Simulation summary

B1 AgBr by MACE-MPA-0 (machine-learned potential) → volume of the conventional unit cell (8 atoms) 200.4 Å³, volume per atom 25.05 Å³
NaCl·H2O (Pmma) by r2SCAN+rVV10 → unit cell volume 137.0 Å³, number of formula units Z 2